When NbS2 (space group C2/m) is calculated with HSE06+D3(BJ), the unit cell volume (6 atoms) is 106.3 Å³.
When elpasolite Cs$_2$LiLaCl$_6$ (space group Fm$\bar{3}$m, No. 225) is calculated with MACE-MPA-0+D3(BJ) (machine-learned potential), the volume of the unit cell is 1213 Å³, the number of formula units Z is 4 and the volume per atom is 30.32 Å³.
When Ag (space group R-3m) is calculated with SCC-DFTB (tight binding), the unit cell volume (hexagonal axes) is 173.6 Å³, the number of atoms in the cell is 9 and the volume per atom is 19.29 Å³.
When copper tantalum oxide (Cu$_3$Ta$_2$O$_8$) (space group P$\bar{1}$, No. 2) is calculated with r²SCAN, the cell volume V is 150.0 Å³, the number of atoms in the cell is 13 and the volume per atom is 11.54 Å³.
When the Sc-Ti-Co-Ga compound ScTiCo$_4$Ga$_6$ (space group Amm2, No. 38) is calculated with r²SCAN, the volume of the unit cell is 339.6 Å³ and the number of formula units Z is 2.
When half-Heusler ZrRuSb is calculated with r²SCAN, the unit cell volume (12 atoms) is 251.8 Å³.
When the Cd-Au compound CdAu$_3$ (space group Pm$\bar{3}$m, No. 221) is calculated with MACE-MPA-0 (machine-learned potential), the cell volume (4 atoms) is 74.54 Å³.
When the Ag-Ni-Zn compound AgNiZn$_2$ (space group P4/mmm, No. 123) is calculated with r²SCAN+rVV10, the unit cell volume is 53.33 Å³, the number of atoms in the cell is 4 and the volume per atom is 13.33 Å³.
When magnesium nickel oxide (MgNiO$_2$) (space group R$\bar{3}$m, No. 166) is calculated with GGA-PBEsol, the unit cell volume (hexagonal axes, 12 atoms) is 110.1 Å³.
We ran GGA-PBE on Ga$_4$NP$_2$As (space group R3m, No. 160) and found that its volume of the conventional unit cell (hexagonal axes, 24 atoms) is 462.0 Å³.
When Ge2Si3 (space group C2/m) is calculated with GGA-PBEsol, the cell volume is 423.3 Å³, the number of atoms in the cell is 20 and the volume per atom is 21.17 Å³.
When strontium iron oxide (SrFe$_4$O$_7$) (space group C2/c, No. 15) is calculated with PBE+U, the cell volume is 738.7 Å³, the number of formula units Z is 4 and the volume per atom is 15.39 Å³.
We ran r²SCAN on Li2NiO2 (space group Immm) and found that its unit cell volume (Z = 2) is 92.01 Å³.
When scandium bromide (ScBr$_3$) (space group R$\bar{3}$, No. 148) is calculated with r²SCAN+D4, the volume of the conventional unit cell (hexagonal axes) is 734.9 Å³ and the number of formula units Z is 6.
When BaLuHO$_2$ (space group Imma, No. 74) is calculated with HSEsol, the unit cell volume is 303.8 Å³ and the number of atoms in the cell is 20.
We ran AM05 on the Sr-Pt-Ga compound SrPt$_3$Ga$_2$ (space group P6/mmm, No. 191) and found that its unit cell volume is 108.1 Å³ and its number of formula units Z is 1.
When rhombohedral LaGaO3 (space group R-3c) is calculated with MACE-MPA-0 (machine-learned potential), the unit cell volume (hexagonal axes, 30 atoms) is 363.9 Å³.
We ran PET-MAD-S 1.6 (machine-learned potential) on gallium scandium nitride (GaScN$_2$) (space group P3m1, No. 156) and found that its cell volume is 51.50 Å³, its number of formula units Z is 1 and its volume per atom is 12.87 Å³.
When the Fe-Co-In-Pb compound Fe$_2$Co$_4$InPb (space group R$\bar{3}$m, No. 166) is calculated with SevenNet-0 (machine-learned potential), the cell volume V (hexagonal axes, Z = 3) is 326.4 Å³.
We ran GGA-PBEsol on the Cr-V-W-Mn compound Cr$_2$VWMn$_4$ (space group R$\bar{3}$m, No. 166) and found that its unit-cell volume (hexagonal axes, Z = 3) is 276.8 Å³.
When Sr$_2$MgCdSn$_4$O$_{12}$ (space group R3, No. 146) is calculated with HSE, the unit cell volume (hexagonal axes, 60 atoms) is 801.0 Å³.
We ran PET-OMat-S (machine-learned potential) on the Fe-Co-Ni compound Fe$_2$Co$_3$Ni$_3$ (space group P4mm, No. 99) and found that its cell volume V is 88.02 Å³ and its number of atoms in the cell is 8.
We ran GGA-PBEsol on In3Al (space group P4/mmm) and found that its volume of the unit cell is 93.45 Å³ and its number of formula units Z is 1.
When aluminum phosphide (AlP) (space group P6$_3$/mmc, No. 194) is calculated with rSCAN, the cell volume (4 atoms) is 78.21 Å³.
When alpha-GeSe is calculated with rev-vdW-DF2, the conventional cell volume (Z = 4) is 188.7 Å³.
We ran PET-OMat-S (machine-learned potential) on Sc$_6$SbAs$_2$Se$_3$ (space group C2/m, No. 12) and found that its volume of the conventional unit cell (Z = 2) is 513.9 Å³.
We ran r²SCAN+U+rVV10 on rubidium manganese chloride (Rb$_2$MnCl$_4$) (space group I4/mmm, No. 139) and found that its volume of the unit cell is 405.0 Å³ and its number of formula units Z is 2.
We ran GGA-PBEsol on K2Cd2SSe2 (space group C2/m) and found that its conventional cell volume is 406.1 Å³ and its number of formula units Z is 2.
We ran r²SCAN on nickel gallium germanide (Ni$_4$Ga$_3$Ge) (space group R3, No. 146) and found that its unit cell volume (hexagonal axes, 24 atoms) is 294.7 Å³ and its volume per atom is 12.28 Å³.
We ran SG4 on barium scandium silver selenide (BaScAgSe$_3$) (space group Cmcm, No. 63) and found that its cell volume is 582.9 Å³ and its number of formula units Z is 4.
When tin silicide (SnSi$_3$) (space group P3m1, No. 156) is calculated with revTPSS, the unit cell volume is 93.87 Å³, the number of formula units Z is 1 and the volume per atom is 23.47 Å³.
We ran r²SCAN on the Ta-Pt compound Ta$_5$Pt$_3$ (space group Cmmm, No. 65) and found that its conventional cell volume is 268.7 Å³ and its number of formula units Z is 2.